First-principles data

r²SCAN, intrinsic part, bands filled at 300 K run on Hf2InC MAX phase [P63/mmc] finished: r2SCAN spin Hall conductivity with spin polarization parallel to the spin current = 141 ħ/e S/cm, r2SCAN SHC = -359 ħ/e S/cm
r²SCAN, intrinsic part, bands filled at 300 K run on HfTa11C6 [P-3m1] finished: r2SCAN spin Hall conductivity with spin polarization parallel to the spin current = 72 ħ/e S/cm, r2SCAN SHC = -1263 ħ/e S/cm